First-principles data

GGA-PBE run on Be3OsW2 (No. 194) finished: energy of formation = -0.2 eV per atom
MACE-MPA-0 (machine-learned potential) run on Zn2CdMgTe4 (No. 8) finished: energy of formation = -0.6 eV per atom
r2SCAN meta-GGA run on SbO3H (No. 43) finished: energy of formation = -1.3 eV per atom
r2SCAN+rVV10 run on In12TiN2 (No. 164) finished: energy of formation = -0.2 eV per atom